Calculated properties

Cu6TaNbTe8 (F-43m) by r²SCAN => conventional cell volume (64 atoms) 1695 Å³, volume per atom 26.49 Å³
BaMgOS (R3m) by MACE-MPA-0 (machine-learned potential) => conventional cell volume (hexagonal axes, Z = 3) 244.1 Å³
Al2Ti4O11 (P-1) by SevenNet-l3i5+D3(BJ) (machine-learned potential) => conventional cell volume (17 atoms) 228.4 Å³
Ni6AlB2 (Immm) by r²SCAN => conventional cell volume (36 atoms) 343.4 Å³